Computed values

When monoclinic Ba2AlSnAs (space group P21/m, no. 11) is calculated with PBEsol, the unit cell volume is 347.6 Å³, the number of formula units Z is 2 and the volume per atom is 34.76 Å³. When orthorhombic SrCaPd (space group Pnma, no. 62) is calculated with r2SCAN, the unit cell volume is 365.6 Å³ and the number of formula units Z is 4. When orthorhombic ordered In0.25Ga0.75P (space group Pmm2, no. 25) is calculated with r2SCAN, the unit cell volume is 172.3 Å³, the number of atoms in the cell is 8 and the volume per atom is 21.53 Å³. When Hf2ZrSiO8 (space group Cm) is calculated with LDA, the unit cell volume (Z = 2) is 282.1 Å³.